{"compound": "La2Rh6Sb", "space_group": "C2/m", "method": "r²SCAN", "width of hyperbolic range [eV]": 0.00, "mean interband ε2 from 800 to 2500 nm": 50}
{"compound": "RhBiSe", "space_group": "P213", "method": "PBEsol+DMFT", "largest lasting moment of a d shell in the paramagnet [μB]": 0.000, "largest instantaneous moment of a d shell [μB]": 1.162}
{"compound": "GeInLaMg2", "space_group": "I4mm", "method": "r²SCAN", "electrons per atom (filled shells, In 5p)": 2.9, "band centre from the Fermi level (filled shells, In 5p) [eV]": -2.23, "electrons per atom (filled shells, Ge 4s)": 1.5, "band centre from the Fermi level (filled shells, Ge 4s) [eV]": -8.85, "electrons per atom (filled shells, Ge 4p)": 3.6, "band centre from the Fermi level (filled shells, Ge 4p) [eV]": -2.67}
{"compound": "AgC12N2H8Cl", "space_group": "C2", "method": "r2SCAN+rVV10", "remark": "without LO-TO splitting", "top optical phonon [cm-1]": 3163}
{"compound": "GaHf2Ir5", "space_group": "Pbam", "method": "r²SCAN", "wavelength (dip in reflectance) [nm]": 650, "reflectance (dip in reflectance) [%]": 48}
{"compound": "Ca3ZnAl3Si2", "space_group": "P-62m", "method": "r²SCAN", "field gradient Vzz (Ca) [×10²¹ V/m²]": 1.26, "field gradient's asymmetry (Ca)": 0.31, "quadrupole coupling size (Ca) [MHz]": 1.24, "highest NQR line (Ca) [MHz]": 0.263, "field gradient Vzz (Zn) [×10²¹ V/m²]": 0.11, "field gradient's asymmetry (Zn)": 0.00}
{"compound": "As2C3Sc8", "space_group": "C2/m", "method": "r²SCAN", "magnetisation [T]": 0.10, "spin polarisation at Fermi level [%]": 3}
{"compound": "Pd2W", "space_group": "Immm", "system": "neutral point defect V_Pd, Pd-rich", "method": "r²SCAN", "defect formation energy [eV]": 2.45}
{"compound": "SSeZn2", "space_group": "R3m", "system": "point defect F_S", "method": "r2SCAN with HSE06 band edges", "transition level above valence band (+1/-1) [eV]": 1.98, "transition level below conduction band (+1/-1) [eV]": 0.63}
{"compound": "(110)-oriented CoCuPt2 surface", "space_group": "P4/mmm", "system": "7.6 Å film", "method": "HLE17", "calculated band gap [eV]": 0.00}
{"compound": "Ga3GeMn6Ru6", "space_group": "R-3m", "method": "r²SCAN", "largest spin moment within a sphere [μB]": 3.49}
{"compound": "rock-salt silver(I) chloride", "system": "point defect Te_Cl, 3.7% Te", "method": "DSH", "remark": "doubtful", "net spin moment of the cell [μB]": 1, "largest spin moment on one atom [μB]": 0.405}